crystal, space group, theory, chain–chain binding energy E_bind [meV/Å], single-chain energy per unit length above the bulk ground state [meV/Å]
IrVI6, P-31m, r2SCAN+D4, 133, 171